PET-OMat-S (machine-learned potential) run on monoclinic Sr-Ca-Pt-Li compound SrCa5Pt3Li3 (space group No. 8) finished: conventional cell volume = 684.7 Å³, number of formula units Z = 2, volume per atom = 28.53 Å³
GGA-PBE run on orthorhombic titanium tungsten oxide TiWO5 (space group No. 31) finished: conventional cell volume = 189.5 Å³, number of atoms in the cell = 14
r2SCAN+rVV10 run on hexagonal lithium beryllium arsenide LiBeAs (space group No. 194) finished: conventional cell volume (6 atoms) = 92.58 Å³
revPBE+D3 run on orpiment (As2S3) finished: conventional cell volume (Z = 4) = 411.6 Å³, volume per atom = 20.58 Å³
PET-MAD-S 1.6 (machine-learned potential) run on tetragonal Ba-La compound BaLa3 (space group No. 123) finished: conventional cell volume = 163.4 Å³, number of atoms in the cell = 4
PET-OMat-S (machine-learned potential) run on ReNi2Zn (space group Pmmm) finished: conventional cell volume (4 atoms) = 50.30 Å³
HSE run on cubic Y-Hf-Pt-Pd compound YHfPtPd (space group No. 216) finished: conventional cell volume (16 atoms) = 315.4 Å³, volume per atom = 19.71 Å³
r2SCAN+rVV10 run on tetragonal Th-Ag compound Th2Ag (space group No. 140) finished: conventional cell volume = 330.4 Å³, number of atoms in the cell = 12
HSE run on cubic lithium bismuth sulfide LiBiS2 (space group No. 227) finished: conventional cell volume (Z = 16) = 1368 Å³
r²SCAN run on Pt4CoZn3 (space group Fmmm) finished: conventional cell volume (32 atoms) = 449.1 Å³
r2SCAN+U run on Ruddlesden–Popper Sr3Ti2O7 (space group I4/mmm) finished: conventional cell volume = 310.6 Å³, number of atoms in the cell = 24, volume per atom = 12.94 Å³
GGA-PBEsol run on tetragonal hafnium tantalum niobium carbide Hf2TaNbC4 (space group No. 139) finished: conventional cell volume = 184.6 Å³, number of formula units Z = 2
r²SCAN run on triclinic AgBiP2S6 (space group No. 2) finished: conventional cell volume (Z = 2) = 461.4 Å³
r²SCAN run on Mg3TeO6 (space group R-3) finished: conventional cell volume (hexagonal axes) = 661.2 Å³, number of formula units Z = 6, volume per atom = 11.02 Å³
r²SCAN run on trigonal barium magnesium zinc oxide Ba3MgZn2O6 (space group No. 151) finished: conventional cell volume (36 atoms) = 606.2 Å³
MS-B86bl run on tetragonal Ti2FeAuCo2Al2 (space group No. 115) (remark: not the ground state; doubtful) finished: conventional cell volume = 106.8 Å³, number of formula units Z = 1
MACE-MPA-0 (machine-learned potential) run on orthorhombic Ti2CN (space group No. 59) finished: conventional cell volume (Z = 2) = 78.56 Å³, volume per atom = 9.820 Å³
PBE+D3(BJ) run on tetragonal silver potassium bromide AgKBr2 (space group No. 123) finished: conventional cell volume (Z = 3) = 310.5 Å³, volume per atom = 25.88 Å³
HSE run on monoclinic SnSi2Ge3 (space group No. 8) finished: conventional cell volume (12 atoms) = 283.3 Å³
r2SCAN+rVV10 run on orthorhombic MgInSbSe (space group No. 31) finished: conventional cell volume = 243.7 Å³, number of formula units Z = 2, volume per atom = 30.46 Å³
GGA-PBE run on rhombohedral lanthanum bismuth iron oxide LaBi2FeO6 (space group No. 146) finished: conventional cell volume (hexagonal axes) = 470.1 Å³, number of atoms in the cell = 30
HSE run on chalcopyrite LiInTe2 (space group I-42d) finished: conventional cell volume = 530.1 Å³, number of formula units Z = 4
r²SCAN run on tetragonal lithium calcium iron fluoride LiCaFeF6 (space group No. 102) finished: conventional cell volume (Z = 2) = 225.7 Å³
r²SCAN run on cubic Sc6Ni12Cu6Ga14Ge (space group No. 200) finished: conventional cell volume (39 atoms) = 533.5 Å³